First-principles data

Compound & Symmetry & Theory & Highest polar longitudinal frequency [cm-1] \\
\hline
ZnBeSe2 & Pmn21 & r2SCAN & 538 \\
Sr$_2$MgBiSb & No. 36 & r²SCAN and r²SCAN+rVV10 & 257 \\
cubic yttrium oxyfluoride & No. 216 & r2SCAN & 564 \\
BaCaCrF$_7$ & No. 13 & r²SCAN+U and HSE06 & 625 \\
CaTi3O7 & Pnma & r2SCAN & 1041 \\
Hg$_3$ZnS$_4$ & No. 215 & r²SCAN and r²SCAN+rVV10 & 294 \\
aluminum vanadate (AlVO$_4$) & No. 2 & r2SCAN & 1084 \\
PtIn$_6$Ge$_2$O$_9$ & No. 225 & r2SCAN & 758 \\
barbosalite (Fe$_3$(PO$_4$)$_2$(OH)$_2$) & - & r²SCAN+U and HSE06 & 3490 \\
RbSmP$_4$O$_{12}$ & No. 15 & r2SCAN & 1353 \\
AgMnO$_2$ & No. 63 & r²SCAN+U and HSE06 & 704 \\
Ba$_2$LaFeO$_6$ & No. 225 & r²SCAN+U and HSE06 & 663 \\